Computed values

rigid-ion Morse (force field) gives SiO2 in P212121 a cell volume of 318.7 Å³ and a number of atoms in the cell of 24. vdW-DF3-opt1 gives InN (indium nitride) in #216 a cell volume (Z = 4) of 124.6 Å³. r²SCAN predicts that Ti9Mn2Ru18B8 in P4/mbm has a cell volume of 916.9 Å³, a number of formula units Z of 2 and a volume per atom of 12.39 Å³. r2SCAN+rVV10 gives TaAlCsSi$_{2}$N$_{5}$ in #143 a cell volume (Z = 3) of 567.0 Å³ and a volume per atom of 18.90 Å³. PET-OMAD-S (machine-learned potential) predicts that Mo$_{2}$Ta$_{3}$Nb$_{4}$ in #164 has a cell volume of 153.1 Å³, a number of atoms in the cell of 9 and a volume per atom of 17.01 Å³. PBE gives calcite-type aluminum orthoborate a cell volume (hexagonal axes, 30 atoms) of 244.5 Å³. PBE predicts that SnPbPd$_{5}$ in #160 has a cell volume (hexagonal axes, Z = 3) of 387.0 Å³ and a volume per atom of 18.43 Å³. r²SCAN gives AlSc$_{2}$YO$_{6}$ in #146 a cell volume (hexagonal axes) of 371.5 Å³ and a number of formula units Z of 3. AM05 predicts that Na2GeO3 in Cmc21 has a cell volume (Z = 4) of 342.8 Å³ and a volume per atom of 14.28 Å³. r2SCAN+U predicts that NaCrF3 in C2/c has a cell volume (20 atoms) of 262.0 Å³ and a volume per atom of 13.10 Å³. PBEsol gives SrPbSb2O4Cl2 in Amm2 a cell volume of 367.9 Å³, a number of formula units Z of 2 and a volume per atom of 18.40 Å³. PET-OMat-S (machine-learned potential) gives CdAsP in #5 a cell volume of 298.0 Å³, a number of formula units Z of 4 and a volume per atom of 24.83 Å³. r2SCAN+rVV10 predicts that BiInBr4 in C2/c has a cell volume of 872.9 Å³ and a number of atoms in the cell of 24. r²SCAN predicts that CaSn4Se5 in R-3m has a cell volume (hexagonal axes, 30 atoms) of 820.6 Å³ and a volume per atom of 27.35 Å³. PET-OMat-S (machine-learned potential) gives FeC$_{2}$ (iron dicarbide) in #71 a cell volume (Z = 2) of 46.76 Å³. r²SCAN predicts that LuYbGdO$_{4}$ in #26 has a cell volume (Z = 2) of 192.8 Å³ and a volume per atom of 13.77 Å³. r²SCAN predicts that Cu$_{4}$TiAgPt$_{4}$ in #47 has a cell volume of 140.0 Å³ and a number of formula units Z of 1. PBEsol predicts that CdSnSeTe in #99 has a cell volume (Z = 1) of 107.8 Å³. rVV10 predicts that Sn$_{2}$TiS$_{4}$Te$_{2}$ in #8 has a cell volume of 475.7 Å³ and a number of atoms in the cell of 18. HSE12s gives PtZn3 in P63/mmc a cell volume (Z = 2) of 115.2 Å³. r2SCAN+D4 predicts that GeTe (germanium telluride) in #166 has a cell volume (hexagonal axes) of 346.6 Å³ and a number of atoms in the cell of 12. PET-OMat-S (machine-learned potential) predicts that Fe$_{4}$O$_{3}$F$_{5}$ in #63 (remark: not the ground state; doubtful: it relaxed to a cell whose proportions differ from the given one's by over 8%) has a cell volume (48 atoms) of 566.8 Å³. revTPSS gives Hg$_{3}$MgTe$_{4}$ in #115 a cell volume (8 atoms) of 281.6 Å³ and a volume per atom of 35.20 Å³. PET-OMat-S (machine-learned potential) gives Ca2AsBr in P-6m2 a cell volume (Z = 1) of 134.2 Å³ and a volume per atom of 33.55 Å³. r²SCAN predicts that CuCo$_{2}$Sc$_{3}$C$_{3}$ in #66 has a cell volume of 474.1 Å³, a number of atoms in the cell of 36 and a volume per atom of 13.17 Å³. BEEF-vdW predicts that Zn$_{3}$C in #166 has a cell volume (hexagonal axes) of 178.7 Å³, a number of atoms in the cell of 12 and a volume per atom of 14.89 Å³. r²SCAN gives Ba$_{2}$NaO in #67 a cell volume (16 atoms) of 726.7 Å³ and a volume per atom of 45.42 Å³. LDA gives AlGaO$_{3}$ in #148 a cell volume (hexagonal axes) of 268.2 Å³ and a number of formula units Z of 6. HSE06 predicts that In$_{2}$ZnZr$_{3}$ in #123 has a cell volume of 124.3 Å³ and a number of formula units Z of 1. PBEsol predicts that ScGaO$_{3}$ in #148 has a cell volume (hexagonal axes) of 317.9 Å³ and a number of atoms in the cell of 30. HISS gives Sc$_{2}$La$_{8}$Sb$_{2}$SeS$_{3}$ in #12 a cell volume of 961.0 Å³ and a number of formula units Z of 2. SevenNet-0 (machine-learned potential) gives Sc$_{2}$SiAl in #51 (remark: doubtful: it relaxed to a cell whose proportions differ from the given one's by over 8%) a cell volume (Z = 2) of 148.1 Å³ and a volume per atom of 18.51 Å³.